First-principles data

Task: estimate the r²SCAN result for Cu<sub>2</sub>S (space group #44).
Answer: interband ε<sub>2</sub> at 0.5 eV 4.5, interband ε<sub>2</sub> at 0.75 eV 2.7, interband ε<sub>2</sub> at 1 eV 2.1, interband ε<sub>2</sub> at 1.25 eV 1.9, interband ε<sub>2</sub> at 1.5 eV 1.9 and interband ε<sub>2</sub> at 2 eV 2.2

Q: What does r2SCAN+rVV10 give for P2-type NaCoO<sub>2</sub>?
A: The volumetric mass density is 5.12 g/cc, the ΔE vs. competing phases is 14 meV/atom and the atomisation energy per atom is 4.57 eV/atom.

Q: What does r²SCAN give for the (110) surface of cubic Mg<sub>2</sub>Sn?
A: The surface formation energy is 0.66 J/m2.

Q: What does r2SCAN+rVV10 give for MnCr<sub>2</sub>Te<sub>4</sub> (space group #227)?
A: The density of states at the Fermi energy is 0.072 per eV per atom.

Task: estimate the r2SCAN+rVV10 result for Tl<sub>4</sub>N<sub>2</sub>Br<sub>5</sub> (space group #12).
Answer: L* (CIELAB colour) 42, a* 5, CIELAB b* -3 and C*<sub>ab</sub> 5

Q: What does r2SCAN+rVV10 give for Rb<sub>3</sub>HCl<sub>2</sub> (space group #164)?
A: The mean Bader basin volume V<sub>Bader</sub> of Rb is 30.1 Å^3, the mean Bader basin volume V<sub>Bader</sub> of H is 23.4 Å^3 and the mean Bader basin volume V<sub>Bader</sub> of Cl is 39.3 Å^3.

Task: estimate the r2SCAN+U result for InCrTaO<sub>6</sub> (space group #102).
Answer: mean Bader basin volume V<sub>Bader</sub> of In 11.3 Å^3, mean Bader basin volume V<sub>Bader</sub> of Cr 6.9 Å^3, mean Bader basin volume V<sub>Bader</sub> of Ta 9.1 Å^3 and mean Bader basin volume V<sub>Bader</sub> of O 12.4 Å^3

Task: estimate the r²SCAN result for NaLiRuCl6 (space group P-31c).
Answer: principal EFG component V<sub>zz</sub> at the Cl site 18.0 ×10²¹ V/m², Cl-site field-gradient asymmetry parameter 0.33, abs(C<sub>Q</sub>) for Cl 35.6 MHz and maximum chlorine nuclear quadrupole resonance (NQR) frequency 18.1 MHz

Q: What does vdW-DF give for VSeS (space group #6)?
A: The magnetization M is 0.25 μ_B/atom.

Q: What does HSEsol give for Tl<sub>2</sub>Nb<sub>3</sub>Br<sub>9</sub> (space group #12)?
A: The computed band gap E<sub>g</sub> is 1.52 eV.

Q: What does SCAN0 give for HfSnS<sub>4</sub> (space group #156) (uniaxial strain ε = +1.5% along [1-100])?
A: The computed smallest valence-to-conduction band gap at the same k-point is 3.591 eV.

Q: What does r2SCAN with HSE06 band edges give for molybdenum incorporated on the arsenic sublattice in AuAsO<sub>4</sub> (space group #15)?
A: The emission bandwidth at 300 K for hole capture by a center of charge 0 is 0.37 eV.

Q: What does r²SCAN give for Sc4Pd7Ga6 (space group Im-3m)?
A: The density of states at the Fermi energy is 0.44 per eV per atom.

Task: estimate the r²SCAN result for NaCrHfS4 (space group P2/m).
Answer: abs(C<sub>Q</sub>) for Cr 4.54 MHz, maximum chromium nuclear quadrupole resonance (NQR) frequency 2.57 MHz, principal EFG component V<sub>zz</sub> at the Hf site -2.87 ×10²¹ V/m², Hf-site field-gradient asymmetry parameter 0.46, abs(C<sub>Q</sub>) for Hf 234 MHz and maximum hafnium nuclear quadrupole resonance (NQR) frequency 49.0 MHz

Q: What does GGA-PBEsol give for Tl<sub>2</sub>TaSCl<sub>5</sub> (space group #107)?
A: The computed smallest valence-to-conduction band gap at the same k-point is 2.165 eV.

Q: What does r2SCAN+rVV10 give for La<sub>2</sub>YAs<sub>3</sub> (space group #139)?
A: The resistivity × MFP, worst axis is 355 ×10⁻¹⁶ Ω m².

Q: What does r2SCAN + spin-orbit coupling give for CB electrons in RbBrF<sub>6</sub> (space group #166) (remark: The electrons are so heavy that they may hop rather than move in bands, which the calculation assumes)?
A: The peak relaxation-time-normalized power factor at 300 K is 14 ×10¹⁰ W/(m K² s), the peak relaxation-time-normalized power factor at 600 K is 13 ×10¹⁰ W/(m K² s) and the peak relaxation-time-normalized power factor at 900 K is 10 ×10¹⁰ W/(m K² s).

Task: estimate the r²SCAN result for Eu<sub>2</sub>Ag<sub>6</sub>AlGa<sub>3</sub> (space group #187).
Answer: lowest q = 0 optical phonon frequency ν<sub>opt</sub> (minus sign if imaginary) 44.70 cm⁻¹

Task: estimate the HSE06 result for the (100) surface of Pb2Se5 (space group P1) (ending in Se over Pb, from the bulk band edges).
Answer: E<sub>vac</sub> − E<sub>CBM</sub> 3.96 eV

Task: estimate the GGA-PBEsol result for Ga2PAs (space group P3m1).
Answer: lowest q = 0 optical phonon frequency ν<sub>opt</sub> (minus sign if imaginary) 63.88 cm⁻¹, directionally averaged lattice thermal conductivity κ<sub>L</sub> at 300 K 35.77 W/(m·K), lattice thermal conductivity perpendicular to the c axis at 300 K 38.01 W/(m·K), κ<sub>L</sub>,c(300 K) 31.27 W/(m·K) and mean κ<sub>lat</sub> of the monoisotopic crystal at T = 300 K 36.71 W/(m·K)
When GaP0.5As0.5 (alloy, F-43m) is measured, the thermal conductivity is 0.14 W/(cm K) (polycrystal, 273 K, Te-, Se- or Si-doped, n = 2-4e18 cm-3).

Task: estimate the r²SCAN result for helium in an interstitial position in ScCu<sub>4</sub>As<sub>2</sub> (space group #136).
Answer: He-induced change in net cell magnetic moment (one atom added) 0.00 μB

Q: What does EAM (force field) give for TaMoCo<sub>5</sub>Ni (space group #123)?
A: The cell volume per atom is 12.2 A^3/atom.

Q: What does r2SCAN+rVV10 give for Rb<sub>2</sub>Tl<sub>2</sub>PbCl<sub>6</sub> (space group #12)?
A: The E<sub>f</sub> is -1.63 eV/atom.

Task: estimate the GGA-PBEsol result for Bi<sub>4</sub>As<sub>3</sub>Se (space group #6).
Answer: shear elastic modulus 18 GPa and Young's modulus 48 GPa